r2SCAN+rVV10 with HSE06 band edges predicts that Ir(001) on LaAlO3(10−10) (rhombohedral perovskite structure) has an electron barrier of 2.64 eV.

DFT-r2SCAN gives Nb$_3$S$_4$ (P6$_3$/m, no. 176) a net moment of 0.0 μB per atom.

r2SCAN+U gives NpBa$_2$K$_3$O$_6$ (C2/m, no. 12) a magnetisation of 0.10 T.

DFT-r2SCAN gives SnGaPd$_2$Ba (P4/nmm, no. 129) a volume of 23 Å³ per atom.

DFT-r2SCAN predicts that AgTi$_3$N (Pm$\bar{3}$m, no. 221) has an absorption of a small sphere in water (400 to 700 nm) of 15 μm²/μm³ and an absorption of a small sphere in water (700 to 1350 nm) of 4.0 μm²/μm³.

r2SCAN with hybrid band edges gives the a-Ge$_{0.7}$Si$_{0.3}$O$_2$–4H-SiC interface (remark: a learned potential made the glass) a hole barrier of 3.811 eV.

r2SCAN+U+rVV10 gives N$_2$H$_8$VO$_8$P$_2$ (P4bm, no. 100) a mean Bader basin volume (N) of 14.8 Å³, a mean Bader basin volume (H) of 2.5 Å³, a mean Bader basin volume (V) of 8.3 Å³, a mean Bader basin volume (P) of 2.9 Å³ and a mean Bader basin volume (O) of 16.3 Å³.

r2SCAN+SOC gives AlAuHf (P6$_3$/mmc, no. 194) a density of states within about 0.2 eV of the Fermi level of 0.621 states/eV per atom.

DFT-r2SCAN predicts that SnNi$_2$Mg$_2$ (Immm, no. 71) has an elastic constant (C11) of 198 GPa, an elastic constant (C12) of 74.6 GPa, an elastic constant (C13) of 62.5 GPa, an elastic constant (C22) of 194 GPa, an elastic constant (C23) of 48.3 GPa and an elastic constant (C33) of 99.4 GPa.

r2SCAN+U gives CrMnO$_3$ (P$\bar{1}$, no. 2) (at a temperature of 300 K) a cubic forces at classical thermal displacements percent of harmonic of 14, a four phonon percent of heat carrying phonons scattering of 4 and a tunnelling percent of conductivity of 1.

r2SCAN+rVV10 gives ZrBr (R-3m) a bulk modulus of 42 GPa.

MACE-MPA-0 (machine-learned potential) gives Mn$_3$Ru$_5$ (I4/mmm, no. 139) (remark: not the ground state) an energy of formation of 0.1 eV per atom.